First-principles data

| compound | space group | theory | result |
|---|---|---|---|
| MnCoP | P4/nmm, tetragonal | r2SCAN meta-GGA | unit-cell volume 72.60 Å³; number of atoms in the cell 6; volume per atom 12.10 Å³ |
| Ba2AgPuS5 | Cmc21, orthorhombic | r²SCAN+rVV10 | unit cell volume 931.0 Å³; number of atoms in the cell 36 |
| cubic AlF3 | - | r2SCAN meta-GGA | unit cell volume 46.48 Å³; number of formula units Z 1; volume per atom 11.62 Å³ |
| Tl5InBi6 | I4/mmm, tetragonal | DFT (PBEsol) | volume of the conventional unit cell 709.7 Å³; number of atoms in the cell 24 |